First-principles data

With r2SCAN with spin–orbit coupling, we obtain for electron transport in NbSe₂Br₂ [No. 2] (remark: The undoped crystal's own electrons and holes change the coefficient by 10 μV/K or more up to 10¹⁸ per cm³ at 900 K, and the second set's often at heavier doping and lower temperature too. Those values hang on the gap, and on giving electrons and holes the same relaxation time. r2SCAN usually makes a gap too narrow. HSE06 gives these bands a gap of 1.84 eV) a Seebeck coefficient S at T = 900 K and doping concentration 1e+18 cm⁻³ of -628 μV K⁻¹, a Seebeck coefficient S at T = 900 K and doping concentration 1e+19 cm⁻³ of -536 μV K⁻¹, a Seebeck coefficient S at T = 900 K and doping concentration 1e+20 cm⁻³ of -340 μV K⁻¹ and a Seebeck coefficient S at T = 900 K and doping concentration 1e+21 cm⁻³ of -144 μV K⁻¹. Calculations on electrons in BiTeI [P3m1] with HSE06 with spin–orbit coupling yield a Seebeck coefficient S at T = 900 K and doping concentration 1e+18 cm⁻³ of -128 μV K⁻¹, a Seebeck coefficient S at T = 900 K and doping concentration 1e+19 cm⁻³ of -258 μV K⁻¹ and a Seebeck coefficient S at T = 900 K and doping concentration 1e+20 cm⁻³ of -137 μV K⁻¹. With HSE06 with spin–orbit coupling, we obtain for p-type conduction in Zn₄P₆ON₁₂ [No. 217] a Seebeck coefficient S at T = 900 K and doping concentration 1e+18 cm⁻³ of 830 μV K⁻¹, a Seebeck coefficient S at T = 900 K and doping concentration 1e+19 cm⁻³ of 632 μV K⁻¹, a Seebeck coefficient S at T = 900 K and doping concentration 1e+20 cm⁻³ of 433 μV K⁻¹ and a Seebeck coefficient S at T = 900 K and doping concentration 1e+21 cm⁻³ of 235 μV K⁻¹. Calculations on holes in YScO2Se [P21/m] with HSE06 with spin–orbit coupling yield a Seebeck coefficient S at T = 900 K and doping concentration 1e+18 cm⁻³ of 680 μV K⁻¹, a Seebeck coefficient S at T = 900 K and doping concentration 1e+19 cm⁻³ of 482 μV K⁻¹, a Seebeck coefficient S at T = 900 K and doping concentration 1e+20 cm⁻³ of 286 μV K⁻¹ and a Seebeck coefficient S at T = 900 K and doping concentration 1e+21 cm⁻³ of 105 μV K⁻¹. Calculations on p-type conduction in YAlC [No. 63] with r2SCAN with spin–orbit coupling (remark: The undoped crystal's own electrons and holes change the coefficient by 10 μV/K or more up to 10²¹ per cm³ at 300 K, up to 10²¹ at 600 K and up to 10²¹ at 900 K, and the second set's often at heavier doping and lower temperature too. Those values, of which some even have their sign reversed, hang on the overlap, and on giving electrons and holes the same relaxation time. r2SCAN can close a real gap. HSE06 gives these bands no gap) yield a Seebeck coefficient S at T = 900 K and doping concentration 1e+18 cm⁻³ of -17 μV K⁻¹, a Seebeck coefficient S at T = 900 K and doping concentration 1e+19 cm⁻³ of -17 μV K⁻¹, a Seebeck coefficient S at T = 900 K and doping concentration 1e+20 cm⁻³ of -17 μV K⁻¹ and a Seebeck coefficient S at T = 900 K and doping concentration 1e+21 cm⁻³ of -3 μV K⁻¹. Calculations on electron transport in suredaite (PbSnS₃) with HSE06 with spin–orbit coupling yield a Seebeck coefficient S at T = 900 K and doping concentration 1e+18 cm⁻³ of -701 μV K⁻¹, a Seebeck coefficient S at T = 900 K and doping concentration 1e+19 cm⁻³ of -503 μV K⁻¹, a Seebeck coefficient S at T = 900 K and doping concentration 1e+20 cm⁻³ of -306 μV K⁻¹ and a Seebeck coefficient S at T = 900 K and doping concentration 1e+21 cm⁻³ of -117 μV K⁻¹. With r2SCAN with spin–orbit coupling, we obtain for electrons in ZrCu2P2 [P-3m1] (remark: The undoped crystal's own electrons and holes change the coefficient by 10 μV/K or more up to 10²¹ per cm³ at 300 K, up to 10²¹ at 600 K and up to 10²¹ at 900 K, and the second set's often at heavier doping and lower temperature too. Those values hang on the overlap, and on giving electrons and holes the same relaxation time. r2SCAN can close a real gap. HSE06 gives these bands no gap) a Seebeck coefficient S at T = 900 K and doping concentration 1e+18 cm⁻³ of -3 μV K⁻¹, a Seebeck coefficient S at T = 900 K and doping concentration 1e+19 cm⁻³ of -3 μV K⁻¹, a Seebeck coefficient S at T = 900 K and doping concentration 1e+20 cm⁻³ of -4 μV K⁻¹ and a Seebeck coefficient S at T = 900 K and doping concentration 1e+21 cm⁻³ of -12 μV K⁻¹. With r2SCAN with spin–orbit coupling, we obtain for p-type conduction in Pb₃SnTe₄ [No. 221] (remark: The undoped crystal's own electrons and holes change the coefficient by 10 μV/K or more up to 10¹⁹ per cm³ at 300 K, up to 10²⁰ at 600 K and up to 10²⁰ at 900 K, and the second set's often at heavier doping and lower temperature too. Those values, of which some even have their sign reversed, hang on the overlap, and on giving electrons and holes the same relaxation time. r2SCAN can close a real gap. HSE06 gives these bands no gap) a Seebeck coefficient S at T = 900 K and doping concentration 1e+18 cm⁻³ of -23 μV K⁻¹, a Seebeck coefficient S at T = 900 K and doping concentration 1e+19 cm⁻³ of 4 μV K⁻¹, a Seebeck coefficient S at T = 900 K and doping concentration 1e+20 cm⁻³ of 165 μV K⁻¹ and a Seebeck coefficient S at T = 900 K and doping concentration 1e+21 cm⁻³ of 105 μV K⁻¹. With r2SCAN with spin–orbit coupling, we obtain for p-type conduction in CaBi₂O₅ [No. 63] (remark: The undoped crystal's own electrons and holes change the coefficient by 10 μV/K or more up to 10²¹ per cm³ at 300 K, up to 10²¹ at 600 K and up to 10²¹ at 900 K, and the second set's often at heavier doping and lower temperature too. Those values, of which some even have their sign reversed, hang on the overlap, and on giving electrons and holes the same relaxation time. r2SCAN can close a real gap. HSE06 gives these bands no gap) a Seebeck coefficient S at T = 900 K and doping concentration 1e+18 cm⁻³ of -6 μV K⁻¹, a Seebeck coefficient S at T = 900 K and doping concentration 1e+19 cm⁻³ of -6 μV K⁻¹ and a Seebeck coefficient S at T = 900 K and doping concentration 1e+20 cm⁻³ of -6 μV K⁻¹. Calculations on holes in SrNb8O14 [Pbam] with HSE06 with spin–orbit coupling yield a Seebeck coefficient S at T = 900 K and doping concentration 1e+18 cm⁻³ of -366 μV K⁻¹, a Seebeck coefficient S at T = 900 K and doping concentration 1e+19 cm⁻³ of 299 μV K⁻¹, a Seebeck coefficient S at T = 900 K and doping concentration 1e+20 cm⁻³ of 410 μV K⁻¹ and a Seebeck coefficient S at T = 900 K and doping concentration 1e+21 cm⁻³ of 213 μV K⁻¹. With HSE06 with spin–orbit coupling, we obtain for p-type conduction in RbCd(CO₃)F [No. 187] (remark: The holes are so heavy that they may hop rather than move in bands, which the calculation assumes) a Seebeck coefficient S at T = 900 K and doping concentration 1e+18 cm⁻³ of 877 μV K⁻¹, a Seebeck coefficient S at T = 900 K and doping concentration 1e+19 cm⁻³ of 678 μV K⁻¹, a Seebeck coefficient S at T = 900 K and doping concentration 1e+20 cm⁻³ of 480 μV K⁻¹ and a Seebeck coefficient S at T = 900 K and doping concentration 1e+21 cm⁻³ of 280 μV K⁻¹. Calculations on electron transport in NH₄CsF₂ [No. 62] with HSE06 with spin–orbit coupling yield a Seebeck coefficient S at T = 900 K and doping concentration 1e+18 cm⁻³ of -551 μV K⁻¹, a Seebeck coefficient S at T = 900 K and doping concentration 1e+19 cm⁻³ of -354 μV K⁻¹ and a Seebeck coefficient S at T = 900 K and doping concentration 1e+20 cm⁻³ of -170 μV K⁻¹.